CdZnSnSe4 (I-4) was studied in r2SCAN meta-GGA, where its E_f equals -0.6 eV per atom.

Within HSE06+SOC, conduction electrons in CuCd2GaTe4 (I-42m) is found to have a Seebeck coefficient (1e+18 cm⁻³ doping, 900 K) of -419 μV/K, a Seebeck coefficient (1e+19 cm⁻³ doping, 900 K) of -246 μV/K and a Seebeck coefficient (1e+20 cm⁻³ doping, 900 K) of -145 μV/K.

Sc2PtGa8 (P4/mmm) was studied in r2SCAN meta-GGA, where its Re εr at 633 nm wavelength equals -4.5 and its Im(ε) at 633 nm equals 28.

Gd3Al2 (P42/mnm) was studied in r2SCAN meta-GGA, where its modulus of rigidity equals 38.5 GPa, its Young's modulus E equals 94.9 GPa, its Poisson ratio (ν) equals 0.23, its ρ equals 6.58 g/cm3, its bulk modulus under hydrostatic loading equals 59.2 GPa and its elastic anisotropy (universal index) equals 0.12. Experiment gives Gd3Al2 (phase not stated) a density of 6.549 g/cm³ (X-ray density).